Calculated properties

According to DFT-PBE, EuRu4B4 (space group P42/n) has a computed band-gap energy of 0.0 eV.
At the DFT-PBEsol level, WTiC2 (space group P-6m2) shows a computed band-gap energy of 0.0 eV.
According to GW (G0W0 from PBE), tetragonal In2AlP2As (space group I-4m2) has a computed band-gap energy of 1.6 eV.
According to DFT-PBE, a 2D slab of BiSbTe3 has a computed band-gap energy of 0.8 eV.
At the DFT-PBE level, tetragonal LiSr2AlSi2 (space group P-4m2) shows a computed band-gap energy of 0.0 eV.
According to PBE+D3(BJ), a 2D slab of monoclinic AlCl3 (space group C2/m) (thickness of 4 layers) has a computed band-gap energy of 5.2 eV.
According to DFT-HSE06, orthorhombic ZnSnN2 (space group Pmc21) has a computed band-gap energy of 1.3 eV.
According to r2SCAN+U, monoclinic MgFeMo2O8 (space group P2/c) has a computed band-gap energy of 1.1 eV.
At the DFT-HSE06 level, cubic KF7 (space group I-43m) shows a computed band-gap energy of 4.3 eV.
At the DFT (LDA) level, Ag2Ga2Se3S (space group C2) shows a computed band-gap energy of 0.3 eV.
According to rev-vdW-DF2, the (11-20) face of rhombohedral CoNiSi4 (space group R-3m) (film 7.5 angstroms in thickness) has a computed band-gap energy of 0.0 eV.
According to r2SCAN+rVV10, tetragonal WSeBr4 (space group I4) has a computed band-gap energy of 1.4 eV.